Calculated properties

With DFT-HSE06, we obtain for K₂ZrCl₄F₂ [C2/m] a calculated least direct gap of 4.96 eV and a calculated band gap with spin-orbit coupling of 4.96 eV.
With DFT-r2SCAN, we obtain for BaBiO₂I [Cmcm] (300 K) a lattice thermal conductivity within one 100 nm grain (a) of 2.1 W/(m K), a lattice thermal conductivity within one 100 nm grain (b) of 0.62 W/(m K) and a lattice thermal conductivity within one 100 nm grain (c) of 3.7 W/(m K).
With DFT-PBEsol, we obtain for Al₂SSe₂ [I4₁md] a calculated smallest direct gap of 2.466 eV.
Calculations on CuNbO₃ [R3̄c] with DFT-r2SCAN yield a shear modulus of 60.5 GPa, a Young's modulus of 167 GPa, a Poisson ratio of 0.38, a density of 6.16 g/cm³, a hydrostatic bulk modulus of 227 GPa and a universal anisotropy index of 3.0.
Calculations on C₁₁H₁₄O₅ [P2₁] with r2SCAN+rVV10 yield a volume of 8.5 Å³ per atom.
Calculations on electrons in Sr2YSbO6 [P21/c] with HSE06 with spin–orbit coupling yield a highest power factor over relaxation time (with a coefficient of at least 100 microvolt per K, 300 K) of 2.7 ×10¹⁰ W/(m K² s) and a highest power factor over relaxation time (with a coefficient of at least 100 microvolt per K, 600 K) of 19 ×10¹⁰ W/(m K² s).
Calculations on PbMgCdO₄ [Imma] with DFT-r2SCAN yield a distance to the next valence band of 0.00 eV.
Calculations on Fe3Ni3Sb2As [P-6] with PET-OMat-S (machine-learned potential) (remark: not the ground state) yield a lowest optical phonon at the zone centre (negative if imaginary) of 56.37 cm⁻¹.
With DFT-r2SCAN, we obtain for FeAs4 [C2/m] (at 300 K) a frequency below which heat is carried (50%) of 88 cm-1 and a frequency below which heat is carried (90%) of 185 cm-1.
With DFT-r2SCAN, we obtain for Sr4CaFe2O6S2 [P-4m2] a distance to the next valence band of its spin of 0.00 eV.
With RPA@r2SCAN, we obtain for NbRuGe [P6̄m2] a formation energy of -0.41 eV per atom.
Calculations on RbNaCu2F8 [I-4] with DFT-r2SCAN yield an energy above hull of 79 meV/atom, a cohesive energy of 3.49 eV/atom and a density of 3.96 g/cm³.
With DFT-r2SCAN, we obtain for LiZrPt [Cmcm] a permittivity at 633 nm (ε1) of -2.9 and a permittivity at 633 nm (ε2) of 14.
Calculations on VMn₆Al₅ [Immm] with DFT-r2SCAN yield a formation energy of -0.29 eV per atom.
Calculations on cubic dimagnesium germanide with DFT-r2SCAN yield a calculated least direct gap of 1.71 eV. Experimentally, Mg2Ge (Fm-3m) has a smallest direct gap of 1.64 eV (antifluorite, E0 transition at k = 0, tentative assignment, electroreflectance).
With DFT-r2SCAN, we obtain for Mg₃Ag₂Zn₂Ga₄ [P3̄m1] a unscreened plasma energy of free electrons of 6.33 eV, a least unscreened plasma energy over polarisations of 5.99 eV, a lowest plasmon of 12.24 eV, a plasmonic quality −ε1/ε2 at 633 nm of 0.36, a sunlight absorbed by an opaque piece of 27 % and a daylight through a 10 nm film of 15 %.